Simulation summary

Formula & Symmetry & Functional & N(E$_{F}$) [per eV per atom] \\
\hline
orthorhombic Nd$_{2}$Rh$_{3}$Ge$_{5}$ & Ibam, no. 72 & r²SCAN & 0.42 \\
monoclinic VNi$_{3}$Rh & Cm, no. 8 & r²SCAN & 1.12 \\
tetragonal BaPtAl$_{3}$ & I4mm, no. 107 & r²SCAN & 0.48 \\
monoclinic La$_{4}$Cu$_{2}$Ag$_{5}$ & P2/m, no. 10 & r²SCAN & 0.73 \\